Calculated properties

Q: What does r²SCAN+U give for rhombohedral Fe₂SnP₃O₁₂ in R-3c?
A: The phosphorus 3p occupation number per atom is 1.0, the DOS-weighted average of E − E_VBM over occupied P 3p states is -6.88 eV, the oxygen 2p occupation number per atom is 5.1 and the DOS-weighted average of E − E_VBM over occupied O 2p states is -4.73 eV.

Task: estimate the DFT-r2SCAN result for cubic Cu₈SeS₅ in F-43m.
Answer: intensity reflection coefficient at 450 nm 24 %, intensity reflection coefficient at 550 nm 17 %, intensity reflection coefficient at 633 nm 6 % and intensity reflection coefficient at 650 nm 5 %

Q: What does HSE06 with spin–orbit coupling give for holes in hexagonal CdTe?
A: The maximum S²σ/τ at room temperature is 5.2 ×10¹⁰ W/(m K² s), the maximum S²σ/τ at 600 K is 14 ×10¹⁰ W/(m K² s) and the maximum S²σ/τ at 900 K is 26 ×10¹⁰ W/(m K² s).

Q: What does DFT-r2SCAN give for CoNi7Cu4 in P-3m1?
A: The (ρλ)_max (worst transport axis) is 12.2 ×10⁻¹⁶ Ω m² and the transport spin polarization Pt is 44 %.

Task: estimate the DFT-HSE06 result for Si on the P site in a sheet of CrPO₅ (site fraction 1/4) (remark: doubtful).
Answer: E_vac − E_VBM 8.28 eV

Q: What does r²SCAN+U give for monoclinic Au₂FeCuO₆ in C2/c?
A: The separation of the two highest valence bands in the VBM spin channel is 0.20 eV.

Task: estimate the r²SCAN with spin–orbit coupling result for electrons in fluorite CdF₂.
Answer: maximum S²σ/τ at room temperature 2.7 ×10¹⁰ W/(m K² s), maximum S²σ/τ at 600 K 7.4 ×10¹⁰ W/(m K² s) and maximum S²σ/τ at 900 K 13 ×10¹⁰ W/(m K² s)

Q: What does DFT-r2SCAN give for tetragonal Sn₂Pt₉Sc in P4/mmm?
A: The σ_abs/V for a small spherical nanoparticle in water at λ = 400–700 nm is 9.4 μm²/μm³ and the σ_abs/V for a small spherical nanoparticle in water at λ = 700–1350 nm is 2.9 μm²/μm³.

Task: estimate the DFT-r2SCAN result for tetragonal MoLa₂O₆ in I-42m.
Answer: wavenumber shift per unit pressure of the highest-lying mode 5.5 cm-1/GPa, Grüneisen parameter of the highest-frequency mode 0.61, minimum Grüneisen coefficient of vibrational modes with wavenumbers of at least 50 cm-1 -2.6 and K 107 GPa

Q: What does r²SCAN+rVV10 give for orthorhombic C₂H₄N₆O in Pnn2?
A: The effective mass of electrons along the crystallographic c axis is 2.2 m_e and the conduction-band effective mass along b is 16 m_e.

Q: What does HSE06+D3 give for tetragonal Au₂CdSiTe₄ in I-42m?
A: The magnetic moment per atom is 0.00 μB/atom.

Q: What does DFT-HSE06 give for Zr on the Dy site in triclinic DyPSe₃S in P-1 (remark: 4f levels left out)?
A: The E(1+/0) - E_VBM is 1.48 eV and the donor ionization energy (1+/0) is 0.65 eV.

Task: estimate the HSE06 with spin–orbit coupling result for holes in tetragonal CdSiN₂ in I-42d.
Answer: Seebeck coefficient α for a doping density of 1e+18/cm³ at 600 K 750 μV K⁻¹, Seebeck coefficient α for a doping density of 1e+19/cm³ at 600 K 552 μV K⁻¹, Seebeck coefficient α for a doping density of 1e+20/cm³ at 600 K 357 μV K⁻¹ and Seebeck coefficient α for a doping density of 1e+21/cm³ at 600 K 185 μV K⁻¹

Task: estimate the DFT-r2SCAN result for orthorhombic In₄Au₂Sr in Cmmm.
Answer: shortest Au–Au bond length 2.71 Å, shortest Au–In bond length 2.85 Å and shortest Sr–Au bond length 3.44 Å

Task: estimate the DFT-r2SCAN result for Mg4PdZn in I422.
Answer: ε2^inter(0.5 eV) 104, ε2^inter(0.75 eV) 55, ε2^inter(1 eV) 41, ε2^inter(1.25 eV) 37, ε2^inter(1.5 eV) 29 and ε2^inter(2 eV) 12

Task: estimate the r²SCAN+rVV10 with HSE06 band edges result for F on the S site in rhombohedral AlCdSbS in R3m (at the chemical potential limit most favorable to the defect).
Answer: ΔHf (EF = E_VBM + Eg/2) 1.71 eV

Task: estimate the r²SCAN+rVV10 shifted to the HSE06 gap result for monoclinic RuCdRbBr₆ in C2.
Answer: index of refraction for 589 nm light polarized perpendicular to the bc-plane 1.94, refractive index nc at 589 nm 2.25 and refractive index at 589 nm for light polarized along b 2.46

Q: What does DFT-HSE06 give for tetragonal ScTe₄ in P4/mcc?
A: The computed band-gap energy is 0.00 eV.

Q: What does r²SCAN+rVV10 give for K4LaAc3Te8 in R-3m?
A: The shortest La–Te bond length is 3.26 Å, the shortest Ac–Te bond length is 3.33 Å and the shortest K–Te bond length is 3.53 Å.

Task: estimate the r²SCAN+U result for Ba4MgU3O12 in C2/m.
Answer: electron effective mass m* 3.80 m_e

Task: estimate the PBEsol with spin–orbit coupling result for half-Heusler PdMgSb in F-43m.
Answer: median phonon energy weighted by contribution to the resistivity at 77 K 12 meV

Task: estimate the r²SCAN with spin–orbit coupling result for orthorhombic CuCoMg in Imma.
Answer: m_orb(Co) for M ∥ b 0.079 Bohr magnetons

Q: What does DFT-r2SCAN give for monoclinic Al₄Y₅ in C2/m?
A: The magnetic moment per atom is 0.14 μB/atom.

Q: What does DFT-r2SCAN give for rhombohedral ZnAuCu₂Sc₄ in R-3m?
A: The spectral width of the hyperbolic regime is 0.00 eV and the mean imaginary part of the interband dielectric function from 800 to 2500 nm is 22.

Task: estimate the r²SCAN+rVV10 result for BSeF in Pm.
Answer: energy above the convex hull 32 meV atom⁻¹, energy of cohesion 4.71 eV per atom and density ρ 3.95 g cm⁻³

Task: estimate the r²SCAN+rVV10 result for tetragonal K₂Rb₂OI₂ in I4/mmm.
Answer: magnitude of CQ(K) 11.8 MHz, highest K NQR frequency 5.92 MHz, electric field gradient Vzz at O -0.48 ×10²¹ V/m², η of the EFG at O 0.00, magnitude of CQ(O) 0.296 MHz and highest O NQR frequency 0.089 MHz

Task: estimate the DFT-r2SCAN result for the Cu 2p core level of tetragonal CuYSb₂ in P4/nmm (reference: copper, in space group 225).
Answer: binding energy relative to the Fermi level 933.18 eV, core-electron binding energy shift (ΔCEBE) 0.48 eV, core-level binding energy shift due to initial-state effects 0.12 eV and core-level shift due to final-state effects 0.36 eV

Task: estimate the DFT-r2SCAN result for monoclinic LaKP₂S₆ in P2₁/c.
Answer: mean net atomic charge of K from Bader analysis 0.85 e, mean net atomic charge of La from Bader analysis 1.99 e, mean net atomic charge of P from Bader analysis 1.39 e and mean net atomic charge of S from Bader analysis -0.94 e

Task: estimate the DFT-r2SCAN result for LaCu4Ga8 in I4/mmm.
Answer: ΔEf -0.23 eV per atom

Q: What does DFT-r2SCAN give for rhombohedral Pd₂CoSc₄ in R-3m?
A: The mean net atomic charge of Sc from Bader analysis is 1.49 e, the mean net atomic charge of Co from Bader analysis is -1.31 e and the mean net atomic charge of Pd from Bader analysis is -2.32 e.

Task: estimate the B3LYP result for monoclinic InCsTe₂ in C2/c (structure relaxed with r2SCAN+rVV10).
Answer: computed band-gap energy 2.61 eV
Experiment gives InCsTe2 (I4/mcm) a band gap of 2.16 eV.

Task: estimate the r²SCAN+rVV10 with HSE06 band edges result for the magnesium dititanate (001)/yttrium oxyfluoride (0001) heterojunction.
Answer: valence band discontinuity ΔEv (positive if higher in MgTi₂O₅) 0.86 eV and conduction band discontinuity ΔEc (positive if higher in MgTi₂O₅) -1.35 eV